Na3LaBi2S6 (C2/m, No. 12) | r2SCAN meta-GGA | bulk modulus: 43 GPa